Calculations on tetragonal CaMg3SiN4 (#88) with r2SCAN yield a mean Bader charge (Ca) of 1.50 e, a mean Bader charge (Mg) of 1.68 e, a mean Bader charge (Si) of 3.12 e and a mean Bader charge (N) of -2.42 e.

With r2SCAN, we obtain for monoclinic C13H24OS2 (#4) a r2SCAN gap without the coupling of 4.73 eV.

With r2SCAN, we obtain for ullmannite-type IrSbSe (#198) an isochoric specific heat at 298 K of 0.179 J/(g K).

Calculations on TaW (Pm-3m) with r2SCAN yield a superconducting gap of 0.091 meV, a London penetration depth of 30 nm, a coherence length of 1100 nm, a Sommerfeld coefficient with phonon enhancement of 5.6 mJ/(K² mol of formula units), a states of both spins at Fermi level of 0.81 per eV per atom and a plasma energy of 8.1 eV.

With r2SCAN with HSE06 band edges, we obtain for a Nb vacancy in triclinic Nb2MoO8 (#1) (site 1a at 0.37 0.13 0.26) (remark: further charges may be stable) a transition level above valence band (+1/0) of 1.27 eV, a transition level below conduction band (+1/0) of 2.03 eV, a transition level above valence band (0/-1) of 1.75 eV, a transition level below conduction band (0/-1) of 1.54 eV, a transition level above valence band (-1/-5) of 2.36 eV and a transition level below conduction band (-1/-5) of 0.94 eV.

With r2SCAN, we obtain for tetragonal Mn3O (#129) a volume of 12.3 Å³/atom.

Calculations on RbGaPo2 (I4/mcm) with r2SCAN+rVV10 yield an energy above hull of 0.0 meV/atom, a cohesive energy of 2.84 eV/atom, a density of 6.64 g/cm³ and a formation energy with spin-orbit coupling of -0.577 eV/atom.

With PBEsol, we obtain for tetragonal AuCu2Zn (#119) a bulk modulus of 156 GPa.

With r2SCAN, we obtain for monoclinic Ba2ZnIn2 (#12) an interband ε2 (3 eV) of 11 and an interband ε2 (5 eV) of 3.8.

With r2SCAN, we obtain for tetragonal Rh4PdPt5 (#123) a site moments (Pd) of 0.32 μB.

Calculations on monoclinic GaBr2 (#8) with r2SCAN+rVV10 yield a hole mass (harmonic mean over directions) of 0.682 m_e.

With r2SCAN, we obtain for tau-Hf3Ni20B6 a rms displacement along one axis at 298 K (Hf) of 0.062 Å, a rms displacement along one axis at 298 K (Ni) of 0.066 Å and a rms displacement along one axis at 298 K (B) of 0.074 Å.